DFT results

Q: What does r2SCAN give for amorphous As39Ge18Te28Se15 (remark: a learned potential made the glass)?
A: The ε_s is 15.896.

Task: estimate the r2SCAN with HSE06 band edges result for Li on Sr's site in Sr2InTaO6 (C2/m).
Answer: ZPL position for electron capture by a center of charge 0 4.67 eV, relaxation energy for electron capture in charge state 0 1.24 eV, mean phonon energy of the q → q − 1 electron-capture transition with q = 0 49 meV, lower bound on the Huang–Rhys factor S for electron capture in charge state 0 25.3, classical CC-diagram barrier to nonradiative electron trapping by a defect of charge 0 2.38 eV and luminescence peak if a centre of charge 0 captures an electron radiatively 3.43 eV

Task: estimate the HSE06 result for C9H13N5O3 (P-1, No. 2).
Answer: calculated direct gap E_g^dir 4.20 eV and calculated band gap with SOC 4.19 eV

Task: estimate the r2SCAN result for VPtAl2 (P4/mmm, No. 123).
Answer: interband imaginary permittivity ε″ at 3 eV 15 and interband imaginary permittivity ε″ at 5 eV 10

Task: estimate the r2SCAN+rVV10 shifted to the HSE06 gap result for C15H13ClN4O4 (P-1).
Answer: RI at 589 nm (vibration direction 42° from a) 1.54, 589 nm refractive index for polarization 22° off the c-axis 1.88 and refractive index at 589 nm in a direction 24° from the b axis 2.10

Task: estimate the r2SCAN result for delafossite CuGaO2 (R-3m).
Answer: maximum phonon frequency 767 cm-1, highest Γ-point LO phonon wavenumber 755 cm-1, DOS-weighted average phonon frequency ω_av 350 cm-1, Debye temperature from the mean phonon frequency 672 K, largest gap in the phonon spectrum 60 cm-1 and ZPE 65.2 meV per atom

Q: What does M11 give for YNaSn2S4 (P2/m) (on the lattice of YAgSn2S4)?
A: The calculated min. direct gap is 5.389 eV.

Q: What does r2SCAN with HSE06 band edges give for the O vacancy in SrGaTaO5 (C2/c, No. 15) (site 8f at 0.2 0.44 0.91) (remark: further charges may be stable)?
A: The emission FWHM at 300 K for hole capture in charge state 0 is 0.72 eV.

Task: estimate the r2SCAN result for the (001) surface of Ag3MgF6 (P21/c) (ending in 2 F over AgMg, from the bulk band edges).
Answer: surface electron affinity χ 6.12 eV

Q: What does r2SCAN+SOC give for Ti3MnNi2Al3 (P-62m, No. 189)?
A: The MCA constant is -0.15 MJ/m³, the magnetocrystalline anisotropy (MCA) is -0.029 meV per magnetic atom and the spin-only magnetisation is 0.06 T.

Task: estimate the PBEsol result for Be2Zn2Te3Se (Pm, No. 6).
Answer: mean high-frequency relative permittivity 7.869 and long-wavelength refractive index n_∞ averaged over polarisation directions 2.805

Q: What does r2SCAN give for MoAl3 (C2/m, No. 12)?
A: The interband imaginary permittivity ε″ at 0.5 eV is 5.2, the interband imaginary permittivity ε″ at 0.75 eV is 9.2, the interband imaginary permittivity ε″ at 1 eV is 14, the interband imaginary permittivity ε″ at 1.25 eV is 14, the interband imaginary permittivity ε″ at 1.5 eV is 17 and the interband imaginary permittivity ε″ at 2 eV is 20.

Q: What does HSE06 give for the (011) Sr(VO)2(AsO4)2 surface (P2_12_12_1, No. 19) (top layer O3As (out of O5As), then O, As (out of OAs2) and O, from the bulk band edges)?
A: The surface ionisation energy is 7.31 eV.

Q: What does evGW@r2SCAN give for Zr3SSe5 (P3m1, No. 156) (at 4 GPa)?
A: The calculated min. direct gap is 1.520 eV.

Q: What does r2SCAN give for Cu2(PO4)F (C2/c)?
A: The F_vib(50 K) is 78 meV per atom, the F_vib(100 K) is 76 meV per atom, the F_vib(200 K) is 66 meV per atom, the F_vib(298 K) is 50 meV per atom, the F_vib(600 K) is -35 meV per atom and the F_vib(1000 K) is -200 meV per atom.

Task: estimate the r2SCAN result for WMoRh2 (I4/mmm) (remark: metallic, and in good metals electrons carry most of the heat).
Answer: Wiedemann–Franz estimate of κ_e at T = 300 K 100 W/m-K, ratio of bulk modulus to shear modulus 1.89, P-wave velocity V_P 6.12 km/s, shear wave velocity 3.41 km/s, mean acoustic wave velocity 3.80 km/s, Debye temperature θ_D 463 K and κ_min 1.2 W/m-K

Q: What does SevenNet-l3i5 (machine-learned potential) give for Ga3Al2PSb4 (R3m)?
A: The bulk modulus B is 46 GPa.

Q: What does r2SCAN give for Y2Cr2C3 (C2/m, No. 12) (+1% biaxial strain in the (001) plane)?
A: The V/N is 13.5 Å3/atom.

Task: estimate the B3PW91 result for SrLaAgSSe2 (Cmcm).
Answer: calculated maximum gap around the Fermi energy 2.792 eV and calculated gap between the highest occupied and lowest unoccupied levels 2.792 eV

Task: estimate the r2SCAN result for Sc2TiN3 (I4/mmm, No. 139).
Answer: N(E_F) 0.23 per eV per atom

Q: What does r2SCAN give for the (110) surface of Ag2Mn3V3O12 (C2/c) (ending in O over O, MnO2 and V)?
A: The workfunction is 5.71 eV.

Q: What does r2SCAN give for amorphous Al57Si31Ge12 oxide (remark: a learned potential made the glass)?
A: The ε_s is 6.700.

Q: What does r2SCAN+rVV10 give for C15H15Hf (P6_3/m, No. 176)?
A: The dE_g/dP is -52.0 meV/GPa, the calculated hydrostatic deformation potential of the gap (dE_g/dlnV) is 0.79 eV, the calculated derivative of the smallest direct gap with respect to ln V is 0.75 eV and the bulk modulus (K) is 15.2 GPa.

Q: What does LDA give for La3YO (Pm-3m) (at 0.5 GPa)?
A: The lowest Γ-point phonon frequency excluding acoustic modes (imaginary reported as negative) is 88.99 cm-1.

Q: What does SevenNet-l3i5 (machine-learned potential) give for Cr2AsTe6 (P-31m, No. 162) (remark: doubtful: it relaxed to a cell whose proportions differ from the given one's by over 8%)?
A: The lowest Γ-point phonon frequency excluding acoustic modes (imaginary reported as negative) is 33.01 cm-1.

Task: estimate the HSE06 result for ordered Ge0.3Si0.7 (Imm2, No. 44) (+1% uniaxial strain along [010], other dimensions held).
Answer: calculated min. direct gap 0.956 eV, E_strain 1.197 meV per atom and σ (uniaxial, tension positive) 1.821 GPa

Task: estimate the r2SCAN result for CsCaVO4 (P21/m) (remark: elastically unstable).
Answer: elastic stiffness constant C11 87.8 GPa, elastic stiffness constant C12 12.9 GPa, elastic stiffness constant C13 18.7 GPa, elastic stiffness constant C22 49.3 GPa, elastic stiffness constant C23 15.9 GPa and elastic stiffness constant C33 58.7 GPa

Q: What does r2SCAN+rVV10 with HSE06 band edges give for hexagonal Nb2AlC(0001)/corundum-type Cr2O3(0001) (remark: this method failed a lab check: a barrier's change between two metals on one substrate)?
A: The n-type barrier height is 0.913 eV and the p-type barrier height is 3.63 eV.

Q: What does r2SCAN give for Sc2Co12P7 (P-6)?
A: The nearest-neighbour Co–P distance is 2.11 Å and the nearest-neighbour Sc–P distance is 2.73 Å.

Task: estimate the r2SCAN shifted to the HSE06 gap result for Cu4Sn7S16 (R3m).
Answer: calculated onset energy in excess of the band gap E_g 0.18 eV, optical absorption edge at 10 μm⁻¹ (direct transitions only) 0.99 eV, 589 nm absorption coefficient due to k-conserving transitions 11 per μm and ideal solar cell efficiency for a 0.5 μm thick absorber with direct absorption only 21.6 %

Q: What does HSE06 give for P on Hf's site in amorphous HfSiO4 (mean over sites) (remark: this method missed its lab check; a learned potential made the glass)?
A: The ε_vert(0→-1) − E_VBM is 4.68 eV, the vertical trap depth below the conduction band edge for q = 0 → -1 is 1.27 eV, the ε_vert(-1→0) − E_VBM is 0.74 eV and the vertical trap depth below the conduction band edge for q = -1 → 0 is 5.19 eV.

Q: What does r2SCAN give for Ti12SnSb3 (Pmmm, No. 47)?
A: The Fermi-level DOS including spin-orbit effects is 0.85 per eV per atom.